CuPS (space group Pnma, orthorhombic); r2SCAN+rVV10; Λ at κ$_{cum}$/κ$_L$ = 0.5 (r2SCAN phonon BTE, 300 K) 144.3 nm; r2SCAN BTE 4ph share of heat-carrying phonon scattering at T = 300 K 9.1 %
SrIn$_2$O$_4$ (space group P2$_1$/c, monoclinic); r²SCAN; Λ at κ$_{cum}$/κ$_L$ = 0.5 (r2SCAN phonon BTE, 300 K) 4.6 nm; r2SCAN BTE 4ph share of heat-carrying phonon scattering at T = 300 K 25.7 %